{"formula": "kolbeckite (ScPO4·2H2O)", "xc": "r²SCAN", "B/G": 1.94, "compressional wave velocity [km s⁻¹]": 6.49, "transverse speed of sound [km s⁻¹]": 3.59, "average speed of sound [km s⁻¹]": 4.00, "T_Debye [K]": 546, "κph,min [W/mK]": 1.6}